DFT results

Sb₂S₃ in C2/m, Sᵢ diffusion, path: the easiest by HSE06 on a learned potential's paths => E_mig 0.55 eV
KLi2BiCl6 in R-3 by r²SCAN+rVV10 => ηQ(Bi) 0.00, magnitude of e²qQ/h at the Bi site 39.6 MHz, max. NQR freq. (Bi) 6.60 MHz, EFG Vzz (Cl) 7.69 ×10²¹ V/m², ηQ(Cl) 0.14, magnitude of e²qQ/h at the Cl site 15.2 MHz
Ag₂SnGeBr₆ in R3, uniaxial [0001] strain of -4.5% by DFT-PBEsol (remark: without LO-TO splitting) => highest optical phonon frequency at Γ 167 cm-1
C₁₂H₁₀N₄ in P2₁/c by r²SCAN+rVV10 => first-neighbor distance r(C–H) 1.08 Å, first-neighbor distance r(C–N) 1.29 Å, minimum C–C interatomic distance 1.38 Å
niobium gallium nitride Nb₂GaN in P6₃/mmc by DFT-r2SCAN => E_form -0.81 eV atom⁻¹
La2AlGe2 in C2/c by DFT-r2SCAN => mean combined spin moment of each La atom and the polarization it induces 0.32 μB
Pt2VSe6 in P21/m by r²SCAN+rVV10 => Pt 5d electron count per atom (filled states) 8.4, EF-referenced center of mass of the occupied Pt 5d partial DOS -4.27 eV, V 3d electron count per atom (filled states) 3.7, EF-referenced center of mass of the occupied V 3d partial DOS -2.18 eV, Se 4p electron count per atom (filled states) 4.3, EF-referenced center of mass of the occupied Se 4p partial DOS -3.33 eV
Mg₂STe in I-42d by DFT-HSE06 => lattice parameter along the a axis 6.068 Å, lattice parameter c 11.98 Å, mass density 3.135 g/cm^3, average nearest-neighbour interatomic distance 2.549 Å, average distance from Mg to its 4 nearest neighbors 2.625 Å
cesium potassium rhodium fluoride Cs₂KRhF₆ in Fm-3m, (110) surface, film 9.6 angstroms in thickness by SevenNet-l3i5 (machine-learned potential) => E_surf 0.30 J/m^2
orpiment (As₂S₃) by r²SCAN+rVV10 and r²SCAN => averaged LO-phonon energy ELO 33 meV
amorphous aluminum hafnium oxynitride (Al₀.₇₉Hf₀.₂₁O₀.₇₀₅N₀.₆) by r²SCAN+rVV10 (remark: a learned potential made the glass; this method failed its lab check; its conductivities tend to be low) => κAF(100 K) 0.385 W/m-K, κAF(150 K) 0.617 W/m-K, κAF(200 K) 0.803 W/m-K, κAF(250 K) 0.943 W/m-K, κAF(400 K) 1.18 W/m-K, κAF(500 K) 1.26 W/m-K
palladium gold telluride Pd₃AuTe₈ in C2/m by r²SCAN+rVV10 => E_form -0.27 eV atom⁻¹
In4AsSb3 in C2/m by PET-OMat-S (machine-learned potential) (remark: without LO-TO splitting) => highest optical phonon frequency at Γ 118 cm-1
TaCo₅ intermetallic in Cmmm, constrained to the TaRh₅ lattice by PBEsol+DMFT => long-time d-shell moment in the paramagnet (maximum over sites) 1.118 μB, largest unscreened (instantaneous) d-shell local moment 1.726 μB, quasiparticle mass renormalization 3.067
indium gallium aluminum phosphide In₃GaAlP₅ in Cm, under an applied pressure of 4 GPa by DFT-PBEsol => calculated lowest direct band-gap energy E_dir 1.423 eV
Na(110) on Ta-ended Ta2N(0001) (ε-Fe2N structure) by r²SCAN+rVV10 => work of separation 1.63 J/m^2, Wad (capped at 2γ_metal) 0.53 J/m^2, wetting angle 0 °, interface distance d_int 2.82 Å